Compound  Space group  System  Theory  Remark  Result
neodymium cobalt germanide (Nd<sub>4</sub>Co<sub>3</sub>Ge<sub>8</sub>)  Pmm2  -  PBE  -  energy of formation -0.7 eV per atom
La3Mg7Ir4  C2/m  -  r2SCAN  metallic, and in good metals electrons carry most of the heat  bulk over shear modulus 2.53; longitudinal sound speed 3.94 km/s; transverse sound speed 2.00 km/s; mean sound speed 2.24 km/s; Debye temperature 240 K; minimum lattice thermal conductivity 0.57 W/(m K)
rutile tin dioxide  -  Ge<sub>Sn</sub>, under the most favorable growth conditions for the defect  r2SCAN with HSE06 band edges  -  formation energy with Fermi level in mid gap 0.42 eV
Sc(0001) on KBr(001) (rock salt structure)  -  -  r2SCAN+rVV10 with HSE06 band edges  -  electron barrier 0.579 eV
tetragonal indium monotelluride  -  conduction electrons  HSE06+SOC  -  highest power factor over relaxation time (with a coefficient of at least 100 microvolt per K, 300 K) 11 ×10¹⁰ W/(m K² s); highest power factor over relaxation time (with a coefficient of at least 100 microvolt per K, 600 K) 37 ×10¹⁰ W/(m K² s)
Ca<sub>2</sub>Rh<sub>2</sub>AsP  Pmc2<sub>1</sub>  -  r2SCAN  -  states at the Fermi level per eV per atom of its element (Ca 3d) 0.28; states at the Fermi level per eV per atom of its element (Rh 4d) 0.81; states at the Fermi level per eV per atom of its element (As 4s) 0.036; states at the Fermi level per eV per atom of its element (As 4p) 0.68; states at the Fermi level per eV per atom of its element (P 3p) 0.67
intermetallic WPt<sub>2</sub>  Immm  -  EAM (force field)  -  lowest optical phonon at the zone centre (negative if imaginary) 64.50 cm⁻¹
lanthanum silver selenide (LaAgSe<sub>2</sub>)  Cc  -  r2SCAN+SOC  -  valence spin splitting 0.00 meV; valence spin splitting coefficient α 0.06 eV Å; conduction spin splitting 0.00 meV; conduction spin splitting coefficient α 0.10 eV Å